First-principles data

Ac$_2$IF$_5$ (Immm) was studied in DFT-r2SCAN, where its distance to the next valence band equals 0.17 eV.

Within r2SCAN+rVV10, C$_{11}$H$_5$AuCl$_2$F$_5$N (P$\bar{1}$) is found to have a distance to the next valence band of 0.06 eV.

MgZn$_3$O$_4$ (Pmn2$_1$) was studied in DFT-r2SCAN, where its distance to the next valence band equals 0.00 eV.

Within DFT-r2SCAN, yttrium titanium tantalate (P$\bar{3}$1c) is found to have a distance to the next valence band of 0.00 eV.

Within DFT-r2SCAN, K$_2$(ClF$_4$)(HF$_2$) (P$\bar{1}$) is found to have a distance to the next valence band of 0.51 eV.

Within r2SCAN+rVV10, C5H5NIBr (P-1) is found to have a distance to the next valence band of 0.00 eV.

KNa$_3$Au$_2$As$_2$ (Pm) was studied in DFT-r2SCAN, where its distance to the next valence band equals 0.09 eV.

C$_{12}$H$_8$N$_4$S$_4$Zn (C2/c) was studied in r2SCAN+rVV10, where its distance to the next valence band equals 0.00 eV.

Within DFT-r2SCAN, lutetium(III) sulfide (Pnma) is found to have a distance to the next valence band of 0.21 eV.

BaSrMo$_2$O$_8$ (I$\bar{4}$m2) was studied in DFT-r2SCAN, where its distance to the next valence band equals 0.00 eV.

Within DFT-r2SCAN, FrAcF4 (P4/mmm) is found to have a distance to the next valence band of 0.09 eV.

CaCrO$_4$·H$_2$O (Pbca) was studied in DFT-r2SCAN, where its distance to the next valence band equals 0.00 eV.

Cu6TaVSe8 (P-4m2) was studied in DFT-r2SCAN, where its distance to the next valence band equals 0.00 eV.

Within DFT-r2SCAN, Rb3TlO3 (P21/c) is found to have a distance to the next valence band of 0.00 eV.

Within r2SCAN+rVV10, CsAg2I3 (Pnma) is found to have a distance to the next valence band of 0.00 eV.

Within DFT-r2SCAN, Ra$_2$CdB$_6$O$_{12}$ (R$\bar{3}$) is found to have a distance to the next valence band of 0.05 eV.

K2PbHgF8 (P2/m) was studied in DFT-r2SCAN, where its distance to the next valence band equals 0.52 eV.

PtSiS (P213) was studied in DFT-r2SCAN, where its distance to the next valence band equals 0.06 eV.

Sr$_3$SnS$_4$ (Pmm2) was studied in r2SCAN+rVV10, where its distance to the next valence band equals 2.14 eV.

Within r2SCAN+rVV10, C14H9Cl2N (P-1) is found to have a distance to the next valence band of 0.17 eV.

LiUVO6 (P-1) was studied in DFT-r2SCAN, where its distance to the next valence band equals 0.01 eV.

BaV$_8$O$_{21}$ (P$\bar{1}$) was studied in DFT-r2SCAN, where its distance to the next valence band equals 0.03 eV.

Within r2SCAN+rVV10, C$_{21}$H$_{15}$FO$_2$S (P2$_1$) is found to have a distance to the next valence band of 0.07 eV.

CsSmO2 (P6_3/mmc) was studied in DFT-r2SCAN, where its distance to the next valence band equals 0.01 eV.

Within DFT-r2SCAN, Na2Mo2O7 (P-1) is found to have a distance to the next valence band of 0.00 eV.

Within DFT-r2SCAN, Fr2CaH4 (I4/mmm) is found to have a distance to the next valence band of 0.21 eV.

Ag$_5$InF$_8$ (C2/m) was studied in DFT-r2SCAN, where its distance to the next valence band equals 0.01 eV.

TlSb(CO$_3$)$_2$ (C2/c) was studied in r2SCAN+rVV10, where its distance to the next valence band equals 0.00 eV.

Within DFT-r2SCAN, Na2CeCu2Se4 (C2/m) is found to have a distance to the next valence band of 0.38 eV.

Within DFT-r2SCAN, Ba$_2$BeN$_2$ (I4/mmm) is found to have a distance to the next valence band of 0.00 eV.

C$_{17}$H$_{13}$NOS$_2$ (P$\bar{1}$) was studied in r2SCAN+rVV10, where its distance to the next valence band equals 0.12 eV.

Within DFT-r2SCAN, Sr$_3$WN$_4$ (C2/c) is found to have a distance to the next valence band of 0.00 eV.